Q: What does optB88-vdW give for Zr₂TaSb (zirconium tantalum antimonide) (P4/mmm)?
A: The electronic DOS in a window of about ±0.2 eV centered on the Fermi energy is 0.593 states/eV per atom and the average vF is 4.077 10⁵ m/s.

Q: What does PBEsol+D3 give for LuCuZnAs₂ (lutetium copper zinc arsenide) (P3m1)?
A: The electronic DOS in a window of about ±0.2 eV centered on the Fermi energy is 0.068 states/eV per atom.

Task: estimate the hybrid DFT (HSE06) result for the (100) face of ordered Ta₃W₀.₅Mo₀.₅ (I4/mmm) (11.4 Å film) (remark: doubtful).
Answer: electronic DOS in a window of about ±0.2 eV centered on the Fermi energy 0.736 states/eV per atom

Task: estimate the hybrid DFT (HSE06) result for the Mg-Ir-Cu compound Mg₄IrCu (I422) (at 5 GPa).
Answer: electronic DOS in a window of about ±0.2 eV centered on the Fermi energy 0.137 states/eV per atom

Task: estimate the vdW-DF-cx result for the Ag-Cu compound AgCu₇ (Fm3̄m).
Answer: electronic DOS in a window of about ±0.2 eV centered on the Fermi energy 0.305 states/eV per atom

Task: estimate the LDA (VWN) result for the Ta-Ir-Ga compound TaIr₃Ga₂ (P4/mmm) (at 5 GPa).
Answer: electronic DOS in a window of about ±0.2 eV centered on the Fermi energy 0.275 states/eV per atom

Q: What does DFT (r2SCAN) give for ZrTi₂NbN₄ (zirconium titanium niobium nitride) (R3m) (on the lattice of ZrTi2VN4)?
A: The electronic DOS in a window of about ±0.2 eV centered on the Fermi energy is 0.367 states/eV per atom.

Task: estimate the DFT-PBEsol result for bcc Fe (-2.4% uniaxial strain along [111], other dimensions held).
Answer: electronic DOS in a window of about ±0.2 eV centered on the Fermi energy 0.941 states/eV per atom, average vF 4.268 10⁵ m/s, spin polarisation near the Fermi level 41.46 %, maximum atom-resolved spin moment 2.041 μ_B, magneto-crystalline anisotropy energy per atom (positive values indicate an easy axis) -0.008 meV atom⁻¹ and K_MCA (> 0 for an easy axis) -0.125 MJ/m³
When unstrained Fe (Im-3m) is measured, the ordered moment is 2.2 μB (for Fe, polarized neutron diffraction) and the magnetic anisotropy constant is 0.048 MJ/m³ (298 K).

Task: estimate the DFT (r2SCAN) result for the (112̄0) face of Pb₂CGe (R3m) (6.1 Å film).
Answer: electronic DOS in a window of about ±0.2 eV centered on the Fermi energy 0.294 states/eV per atom

Task: estimate the DFT (r2SCAN) result for the (112̄0) face of Sc-Zr-Cu-Ga compound ScZrCu₄Ga₂ (P6̄m2) (6.2 Å film).
Answer: electronic DOS in a window of about ±0.2 eV centered on the Fermi energy 0.621 states/eV per atom

Q: What does HSEsol+SOC give for Ru₂IrO₆ (ruthenium iridium oxide) (P3̄m1) (+1.6% biaxial strain in the (0001) plane, other dimensions held)?
A: The electronic DOS in a window of about ±0.2 eV centered on the Fermi energy is 0.236 states/eV per atom.

Q: What does GAM give for the Ru-Ni compound Ru₇Ni₃ (C2/m)?
A: The electronic DOS in a window of about ±0.2 eV centered on the Fermi energy is 1.346 states/eV per atom.

Task: estimate the DFT-PBEsol result for the Ca-Mg-In compound CaMgIn (P4/nmm) (at 2 GPa).
Answer: electronic DOS in a window of about ±0.2 eV centered on the Fermi energy 0.419 states/eV per atom

Q: What does hybrid DFT (HSE06) give for the Zr-Cu-Ga compound ZrCu₂Ga (Fm3̄m) (-1.5% uniaxial strain along [111])?
A: The electronic DOS in a window of about ±0.2 eV centered on the Fermi energy is 0.239 states/eV per atom, the average vF is 9.197 10⁵ m/s, the strain energy is 1.883 meV atom⁻¹ and the uniaxial stress (tension positive) is -2.825 GPa.

Task: estimate the r2SCAN+D3(BJ) result for a sheet of Ni2SnTe2 (two layers, parallel, Te over Te).
Answer: electronic DOS in a window of about ±0.2 eV centered on the Fermi energy 0.600 states/eV per atom and bilayer binding energy 0.309 J m-2

Task: estimate the hybrid DFT (HSE06) result for AuInGa2 (P4/mmm).
Answer: electronic DOS in a window of about ±0.2 eV centered on the Fermi energy 0.278 states/eV per atom, polycrystalline shear modulus in the Voigt-Reuss-Hill approximation 5.57 GPa, Young's modulus (Voigt–Reuss–Hill average) 16.15 GPa, elastic stiffness c11 66.59 GPa, elastic stiffness c12 53.06 GPa and elastic stiffness c13 40.82 GPa